Simulation summary

| formula | symmetry | theory | remark | net magnetic moment [μB/formula unit] |
|---|---|---|---|---|
| Ru4Co2PtNi | Amm2, orthorhombic | DFT-HSE06 | doubtful: the cell isn't fully relaxed; another spin order may be lower | 10.14 |
| Li2MgIn4 | P4/mmm, tetragonal | DFT-r2SCAN | - | 0.00 |
| NbV2Ir3 | P4/mmm, tetragonal | DFT-r2SCAN | - | 1.71 |
| LaV6Sn6 | P6/mmm, hexagonal | DFT-r2SCAN | - | 0.00 |
| CaFe3Ti4O12 | R3, rhombohedral | DFT-HSE06 | the magnetic order is undecided | 12.0 |
| Nb4O9 | P4/m | DFT-r2SCAN | - | 0.00 |
| La3Ir5Si | C2/m | DFT-PBE | - | 0.00 |
| ScPdAl5 | P4/mmm | DFT-PBEsol | - | 0.00 |
| CoNiCu10 | C2/m, monoclinic | r2SCAN+rVV10 | another spin order may be lower | 1.93 |
| Ti2As | I4/mmm | DFT-r2SCAN | - | 0.00 |
| VSbO4 | Pnna | r2SCAN+rVV10 | - | 0.00 |
| Zr4VMo12SbO48 | P3, trigonal | r2SCAN+rVV10 | - | 0.00 |
| Ni6PtO8 | Fm-3m, cubic | r2SCAN+U | - | 0.00 |
| MnZnTe2 | R-3m, rhombohedral | DFT-r2SCAN | another spin order may be lower | 4.5 |
| β-Be3N2 | - | r2SCAN+rVV10 | - | 0.00 |
| PrNbRu2 | P4/mmm, tetragonal | DFT-r2SCAN | 4f moments left out; the magnetic order is undecided | 0.26 |